| formula | space group | method | average electron effective mass [m₀] |
|---|---|---|---|
| monoclinic Li2O2 | C2/m | r²SCAN | 1.10 |